{"compound": "monoclinic Nb2W3Mo6", "space_group": "C2/m", "method": "DFT (r2SCAN)", "electrons per atom (filled shells, Nb 4d)": 4.2, "band centre from the Fermi level (filled shells, Nb 4d) [eV]": -2.31, "electrons per atom (filled shells, W 5d)": 4.9, "band centre from the Fermi level (filled shells, W 5d) [eV]": -2.78, "electrons per atom (filled shells, Mo 4d)": 5.2, "band centre from the Fermi level (filled shells, Mo 4d) [eV]": -2.81}